Calculated properties

- HgCd<sub>2</sub>As<sub>2</sub> (P4<sub>2</sub>/nmc): a learned potential, on a structure that the potential relaxed and DFT didn't mean atomic volume of the structure optimised with a machine-learned potential and not with DFT 25.17 Å³/atom, formation energy from a machine-learning potential on its own relaxed structure without DFT relaxation -0.001 eV atom⁻¹, MLIP energy above competing phases (MLIP-relaxed structure, no DFT relaxation) 96 meV per atom
- NaSc3B8 (P6/mmm): a learned potential, on a structure that the potential relaxed and DFT didn't mean atomic volume of the structure optimised with a machine-learned potential and not with DFT 10.09 Å³/atom, formation energy from a machine-learning potential on its own relaxed structure without DFT relaxation -0.523 eV atom⁻¹, MLIP energy above competing phases (MLIP-relaxed structure, no DFT relaxation) 161 meV per atom
- YScAl (I4/mmm): a learned potential, on a structure that the potential relaxed and DFT didn't mean atomic volume of the structure optimised with a machine-learned potential and not with DFT 25.00 Å³/atom, formation energy from a machine-learning potential on its own relaxed structure without DFT relaxation -0.330 eV atom⁻¹, MLIP energy above competing phases (MLIP-relaxed structure, no DFT relaxation) 29 meV per atom